DFT results

Crystal, Symmetry, Theory, Remark, Unit cell volume (Z = 2) [Å³], Volume per atom [Å³]
Fe2O5, C2/m, r2SCAN meta-GGA, not the ground state; doubtful, 143.6, 10.26